Calculated properties

Task: estimate the HSE03 result for iron(III) oxyfluoride (P4$_{1}$2$_{1}$2) (remark: not the ground state).
Answer: net magnetic moment 5.00 μB/formula unit

Q: What does HSE12 give for NbCoPdSi$_{2}$ (I$\bar{4}$m2) (remark: another spin order may be lower)?
A: The magnetic moment is 2.11 μB/formula unit.